Tl4BrCl3 (#47) by r2SCAN+rVV10 shifted to the HSE06 gap => calculated onset above band gap 0.18 eV, onset of direct absorption at 10 per μm 3.86 eV, direct absorption at 589 nm 0.00 per μm, efficiency of an ideal solar cell 0.5 μm thick by direct absorption 9.6 %
KFe2O4(O2) (P-1) by r2SCAN+U shifted to the HSE06 gap => calculated onset above band gap 0.06 eV, onset of direct absorption at 10 per μm 2.05 eV, direct absorption at 589 nm 20 per μm, efficiency of an ideal solar cell 0.5 μm thick by direct absorption 22.6 %
CuIBr3 (#2) by r2SCAN+rVV10 shifted to the HSE06 gap => calculated onset above band gap 0.23 eV, onset of direct absorption at 10 per μm 1.69 eV, efficiency of an ideal solar cell 0.5 μm thick by direct absorption 26.2 %
CsCaBi (#129) by r2SCAN shifted to the HSE06 gap with spin–orbit coupling => calculated onset above band gap 0.21 eV, onset of direct absorption at 10 per μm 2.01 eV, direct absorption at 589 nm 13 per μm, efficiency of an ideal solar cell 0.5 μm thick by direct absorption 26.6 %
CuHgPaTe3 (P21/m) by r2SCAN+rVV10 shifted to the HSE06 gap => calculated onset above band gap 0.07 eV, direct absorption at 589 nm 24 per μm, efficiency of an ideal solar cell 0.5 μm thick by direct absorption 27.6 %
Ti2Pd2AlSb (#122) by r2SCAN shifted to the HSE06 gap => calculated onset above band gap 0.21 eV, onset of direct absorption at 10 per μm 1.45 eV, direct absorption at 589 nm 78 per μm, efficiency of an ideal solar cell 0.5 μm thick by direct absorption 23.8 %
WMoTe4 (#187) by r2SCAN+rVV10 shifted to the HSE06 gap => calculated onset above band gap 0.21 eV, onset of direct absorption at 10 per μm 1.55 eV, direct absorption at 589 nm 28 per μm, efficiency of an ideal solar cell 0.5 μm thick by direct absorption 28.1 %
Y2BiSbO8 (#65) by r2SCAN shifted to the HSE06 gap => calculated onset above band gap 0.71 eV, onset of direct absorption at 10 per μm 3.51 eV, direct absorption at 589 nm 0.023 per μm, efficiency of an ideal solar cell 0.5 μm thick by direct absorption 7.6 %
Ba2Bi2O2S3 (#12) by r2SCAN shifted to the HSE06 gap with spin–orbit coupling => calculated onset above band gap 0.06 eV, onset of direct absorption at 10 per μm 2.40 eV, direct absorption at 589 nm 4.7 per μm, efficiency of an ideal solar cell 0.5 μm thick by direct absorption 23.9 %
LiCaNpO5 (#15) by r2SCAN shifted to the HSE06 gap with spin–orbit coupling => calculated onset above band gap 0.15 eV, onset of direct absorption at 10 per μm 3.84 eV, direct absorption at 589 nm 0.00 per μm, efficiency of an ideal solar cell 0.5 μm thick by direct absorption 5.9 %
Fr2NiPo2 (#71) by r2SCAN+rVV10 shifted to the HSE06 gap => calculated onset above band gap 0.49 eV, onset of direct absorption at 10 per μm 2.12 eV, direct absorption at 589 nm 6.2 per μm, efficiency of an ideal solar cell 0.5 μm thick by direct absorption 19.8 %
PaI4Cl (#87) by r2SCAN+rVV10 shifted to the HSE06 gap => calculated onset above band gap 0.28 eV, onset of direct absorption at 10 per μm 2.72 eV, direct absorption at 589 nm 0.00 per μm, efficiency of an ideal solar cell 0.5 μm thick by direct absorption 11.0 %
NaTlFeBr5 (#15) by r2SCAN+U+rVV10 shifted to the HSE06 gap => calculated onset above band gap 0.04 eV, onset of direct absorption at 10 per μm 2.61 eV, direct absorption at 589 nm 0.00 per μm, efficiency of an ideal solar cell 0.5 μm thick by direct absorption 12.1 %
Cs3YSc2Te6 (#12) by r2SCAN shifted to the HSE06 gap with spin–orbit coupling => calculated onset above band gap 0.67 eV, onset of direct absorption at 10 per μm 2.39 eV, direct absorption at 589 nm 1.6 per μm, efficiency of an ideal solar cell 0.5 μm thick by direct absorption 13.0 %
Pb4SnSe5 (#166) by r2SCAN+rVV10 shifted to the HSE06 gap => calculated onset above band gap 0.17 eV, onset of direct absorption at 10 per μm 1.49 eV, direct absorption at 589 nm 33 per μm, efficiency of an ideal solar cell 0.5 μm thick by direct absorption 12.0 %
YAlSe3 (#40) by r2SCAN+rVV10 shifted to the HSE06 gap => calculated onset above band gap 0.23 eV, onset of direct absorption at 10 per μm 3.45 eV, direct absorption at 589 nm 0.00 per μm, efficiency of an ideal solar cell 0.5 μm thick by direct absorption 5.2 %